Calculated properties

- Au2NbSe (R-3m): r²SCAN unit-cell volume (hexagonal axes, 12 atoms) 248.4 Å³
- Sc8Si3C3 (C2): r²SCAN unit cell volume (28 atoms) 483.2 Å³
- Ga2SeTe2 (Cm): HSE06 unit cell volume (10 atoms) 303.3 Å³, volume per atom 30.33 Å³
- CsLaTi2S6 (P-6m2): PET-OMat-S (machine-learned potential) unit cell volume 224.5 Å³, number of atoms in the cell 10, volume per atom 22.45 Å³
- Sn3(PO4)2 (tin(II) phosphate) (P2_1/c): r²SCAN conventional cell volume (52 atoms) 899.6 Å³, volume per atom 17.30 Å³
- V2Mo8Al (C2/m): r²SCAN unit cell volume (22 atoms) 331.3 Å³
- BaTi2Bi2 (I4/mmm): r²SCAN conventional cell volume 299.5 Å³, number of atoms in the cell 10
- zinc-blende InP (F-43m): revTPSS unit cell volume 207.5 Å³, number of atoms in the cell 8
- HgZn3Se2Te2 (Pm): MACE-MPA-0 (machine-learned potential) volume of the conventional unit cell 225.8 Å³, number of formula units Z 1, volume per atom 28.22 Å³
- YScInN3 (I4mm): PBEsol unit cell volume 153.2 Å³, number of atoms in the cell 12, volume per atom 12.77 Å³
- Ni4Pd (Immm): r²SCAN conventional cell volume (Z = 2) 115.1 Å³
- SrPb2Sb2 (R-3m): LDA unit cell volume (hexagonal axes) 491.3 Å³, number of atoms in the cell 15
- Bi3O2SeSCl (P4/nmm): r2SCAN+rVV10 conventional cell volume 339.2 Å³, number of atoms in the cell 16
- Ta3IrRu3Al (I4mm): r²SCAN volume of the unit cell 489.4 Å³, number of atoms in the cell 32
- B2NSb (P-6m2): optB88-vdW cell volume 63.74 Å³, number of formula units Z 1
- SnZnSeTe (P4/mmm): LDA unit cell volume 96.44 Å³, number of formula units Z 1